Boltzmann equation in r²SCAN+U run on Mo2Ca3O7 (Cc) (remark: without scattering by spins) finished: κ_lat anisotropy (most conductive over least conductive direction) at T = 300 K calculated with r2SCAN+U = 1.3, lattice thermal conductivity along the least conductive direction at 300 K (r2SCAN+U) = 4.29 W/mK, r2SCAN+U BTE lattice thermal conductivity κ_lat at 300 K, averaged over x, y and z = 4.97 W/mK